Simulation summary

AlMn₂O₅ [Cmcm] by PBE+U → unit cell volume 348.8 Å³, number of atoms in the cell 32
Zn₃CdTe₄ [Cm] by PET-OMat-S (machine-learned potential) → unit-cell volume (16 atoms) 498.4 Å³
Pd₅Ca₆ [C2/m] by r²SCAN → unit cell volume 544.5 Å³, number of formula units Z 2
HgTl₂S₂ [P1̄] by r²SCAN+rVV10 → unit cell volume 139.1 Å³, number of atoms in the cell 5, volume per atom 27.82 Å³
Mg2Cd2ZnTe5 [R3m] by GGA-PBEsol → cell volume (hexagonal axes, 30 atoms) 772.5 Å³, volume per atom 25.75 Å³
Cu₂CeGe₂ [I4/mmm] by AM05 → unit cell volume 167.9 Å³, number of atoms in the cell 10
Ti₅P₂ [C2/c] by r²SCAN → unit cell volume (28 atoms) 429.2 Å³
FeSrO₂Br [C2/m] by r²SCAN+U → unit-cell volume 382.8 Å³, number of formula units Z 4
AgCo₂Ta [Fm3̄m] by GGA-PBE → unit cell volume (Z = 4) 220.3 Å³
Sn₂BaTe₃ [C2/c] by PET-OMat-S (machine-learned potential) → volume of the conventional unit cell 1003 Å³, number of formula units Z 4
SnGe₄S₂Te₃ [Cm] by r²SCAN-L (remark: doubtful: it relaxed to a cell whose proportions differ from the given one's by over 8%) → unit cell volume (20 atoms) 539.0 Å³
Pb₂SSe [R3̄m] by GGA-PBEsol → volume of the conventional unit cell (hexagonal axes) 323.3 Å³, number of atoms in the cell 12
AgRu₃ [Immm] by GGA-PBE → unit cell volume (8 atoms) 121.9 Å³
InBi [Immm] by r²SCAN → unit cell volume 119.7 Å³, number of atoms in the cell 4
Sc2FeRu2Rh3B2 [Pbam] by r²SCAN → volume of the unit cell (20 atoms) 260.4 Å³, volume per atom 13.02 Å³
CuNb₃N [Pm3̄m] by GGA-PBEsol → cell volume V 72.32 Å³, number of formula units Z 1
TiMo3S6Te2 [P3m1] by rVV10 → cell volume V 246.3 Å³, number of formula units Z 1, volume per atom 20.52 Å³
δ-YH2 [Fm-3m] by r²SCAN → volume of the unit cell (Z = 4) 140.6 Å³, volume per atom 11.72 Å³
InSmBa₂S₅ [Cmc2₁] by r²SCAN+rVV10 → unit cell volume 968.4 Å³, number of atoms in the cell 36
NiS₂O₇ [C2] by r²SCAN+U → cell volume V (Z = 2) 235.0 Å³
Ni₄NdLaGe₂Sb₂ [Imma] by SevenNet-l3i5 (machine-learned potential) → cell volume V 744.6 Å³, number of atoms in the cell 40, volume per atom 18.61 Å³
Sc2MoO6 [Pbca] by r²SCAN → conventional cell volume (72 atoms) 811.4 Å³
PbPtF₆ [R3̄] by DFT-LDA → volume of the conventional unit cell (hexagonal axes) 346.5 Å³, number of atoms in the cell 24
Co₂YSi₂ [I4/mmm] by PET-OMat-S (machine-learned potential) → unit cell volume 146.4 Å³, number of formula units Z 2, volume per atom 14.64 Å³
TiMgN₂ [R3̄m] by HSE → unit cell volume (hexagonal axes) 116.0 Å³, number of formula units Z 3
CeLi₃Sb₂ [P3̄m1] by WC → volume of the unit cell (Z = 1) 130.0 Å³, volume per atom 21.67 Å³
Ga3AlAsSb2P [Pm] by HSEsol → conventional cell volume 195.2 Å³, number of atoms in the cell 8
WNb₂ [I4/mmm] by GGA-PBEsol → unit cell volume 100.8 Å³, number of atoms in the cell 6
TiZnCu₂S₂Se₂ [Fmm2] by r²SCANh → conventional cell volume 650.9 Å³, number of formula units Z 4, volume per atom 20.34 Å³
Pb₄FeLi [I4/mcm] by GGA-PBE → cell volume (Z = 4) 591.6 Å³
RhW [Pmma] by AM05 → unit cell volume (4 atoms) 56.97 Å³
TiNi₂O₄ [Fd3̄m] by r²SCAN+U+rVV10 → volume of the conventional unit cell (Z = 8) 577.9 Å³